Simulation summary

TiAs (P63/mmc) | LDA | unit-cell volume (8 atoms) 130.9 Å³ | volume per atom 16.36 Å³
Ga3AsSe3 (Cm) | r2SCAN+rVV10 | unit-cell volume (Z = 2) 337.3 Å³
AlBNSb (P-6m2) | PBE+D3(BJ) | unit-cell volume (4 atoms) 76.55 Å³ | volume per atom 19.14 Å³
NdNiSb2 (P4/nmm) | r2SCAN | unit-cell volume 188.8 Å³ | number of atoms in the cell 8
RbUS4 (C2/c) | r2SCAN+rVV10 | unit-cell volume (Z = 4) 699.1 Å³
strontium monoaluminate (Fd-3m) | HSE06 | unit-cell volume (Z = 8) 645.7 Å³ | volume per atom 11.53 Å³
Li5Ti10B24 (P2/m) | r2SCAN | unit-cell volume (39 atoms) 387.3 Å³
rock-salt TiB (Fm-3m) | MACE-MPA-0 (machine-learned potential) | unit-cell volume (Z = 4) 91.03 Å³ | volume per atom 11.38 Å³
CoPdGe2Si2 (R-3m) | HSE06 | unit-cell volume (hexagonal axes, 18 atoms) 270.4 Å³
Hg5Se2Te3 (R3m) | PBEsol | unit-cell volume (hexagonal axes) 965.6 Å³ | number of formula units Z 3
Sr2YAlO5 (P4_2/mnm) | r2SCAN | unit-cell volume 1084 Å³ | number of formula units Z 8
Nb2Br7Cl (Cm) | r2SCAN+rVV10 | unit-cell volume (20 atoms) 563.3 Å³
NbO2 (I41/amd) | r2SCAN | unit-cell volume 141.8 Å³ | number of formula units Z 4 | volume per atom 11.82 Å³
magnesium monoxide (R3m) | HSE06 | unit-cell volume (hexagonal axes, Z = 12) 284.7 Å³
Cu3MnSe2S2 (Cmm2) | PET-OMat-S (machine-learned potential) | unit-cell volume (Z = 2) 339.5 Å³
TaHf2S2Se4 (Cm) | LDA | unit-cell volume (Z = 2) 384.1 Å³
KNbTe2 (P21/m) | r2SCAN+rVV10 | unit-cell volume 224.6 Å³ | number of formula units Z 2
Hg2GeSe4 (C2) | PBE | unit-cell volume 396.1 Å³ | number of atoms in the cell 14 | volume per atom 28.30 Å³
PuCuAl (Imma) | r2SCAN | unit-cell volume 216.7 Å³ | number of atoms in the cell 12 | volume per atom 18.06 Å³
L12 YIn3 | r2SCAN | unit-cell volume 98.33 Å³ | number of atoms in the cell 4
AlB2-type niobium diboride (P6/mmm) | PBE | unit-cell volume (3 atoms) 27.79 Å³
HfZrS2Te2 (Pm) | PBE+D3(BJ) | unit-cell volume 156.9 Å³ | number of formula units Z 1
Ge4SSeTe2 (C2/m) | PBE | unit-cell volume 391.2 Å³ | number of atoms in the cell 16
TaNi2Pt (I-4m2) | r2SCAN | unit-cell volume (8 atoms) 106.3 Å³ | volume per atom 13.29 Å³